Computed values

With MS-PBEl, we obtain for SrCuBi in P-6m2 a unit cell volume of 85.77 Å³ and a number of atoms in the cell of 3.
With MS2, we obtain for bcc elemental tantalum a unit cell volume (2 atoms) of 35.28 Å³ and a volume per atom of 17.64 Å³.
Calculations on CdMgSSe in P3m1, no. 156 with DFT (PBE) yield a unit cell volume of 105.7 Å³ and a number of formula units Z of 1.
Calculations on strontium pyroniobate in C2/m, no. 12 with DFT (r2SCAN) yield a unit cell volume (Z = 2) of 393.6 Å³.
With revTPSS, we obtain for Al3BAs4 in Amm2 a unit cell volume (16 atoms) of 329.7 Å³ and a volume per atom of 20.61 Å³.
Calculations on Zr$_2$RhGa$_2$ in C2/m, no. 12 with DFT (r2SCAN) yield a unit cell volume of 360.8 Å³ and a number of formula units Z of 4.
Calculations on Sc$_3$InS$_6$ in I4$_1$/amd, no. 141 with r2SCAN+rVV10 yield a unit cell volume (Z = 8) of 1817 Å³.
With BLYP, we obtain for InGaAlSb3 in P3m1 a unit cell volume of 207.9 Å³ and a number of atoms in the cell of 6.
With r2SCAN+D3(BJ)-ATM, we obtain for InGa$_3$AsSb$_3$ in R3m, no. 160 a unit cell volume (hexagonal axes) of 684.0 Å³ and a number of formula units Z of 3.
With Stillinger-Weber (force field), we obtain for HgZn$_2$Te$_3$ in P6$_3$mc, no. 186 a unit cell volume of 360.5 Å³ and a number of formula units Z of 2.
With DFT (r2SCAN), we obtain for Ta2Cr3Fe in R-3m (remark: doubtful) a unit cell volume (hexagonal axes, 18 atoms) of 244.0 Å³ and a volume per atom of 13.56 Å³.
Calculations on Rb$_3$PrPm$_2$Te$_6$ in C2/m, no. 12 with r2SCAN+rVV10 yield a unit cell volume of 929.3 Å³ and a number of formula units Z of 2.
Calculations on Nb$_2$Rh$_5$Ga in Pbam, no. 55 with DFT (r2SCAN) yield a unit cell volume of 233.3 Å³, a number of atoms in the cell of 16 and a volume per atom of 14.58 Å³.
With DFT (r2SCAN), we obtain for MgV$_2$S$_5$O in Cm, no. 8 a unit cell volume of 365.4 Å³ and a number of formula units Z of 2.
Calculations on KBaCo$_2$Br$_8$ in P$\bar{1}$, no. 2 with r2SCAN+U+rVV10 yield a unit cell volume of 379.6 Å³ and a number of atoms in the cell of 12.
With r2SCAN+rVV10, we obtain for defect pyrochlore lead metastannate a unit cell volume (Z = 16) of 1193 Å³ and a volume per atom of 14.91 Å³.